r2SCAN+rVV10 with HSE06 band edges gives the potassium magnesium fluoride (110)/copper gallium diselenide (101) interface, fit 2 a VBM of KMgF3 relative to CuGaSe2 of -5.56 eV and a CBM of KMgF3 relative to CuGaSe2 of 2.88 eV.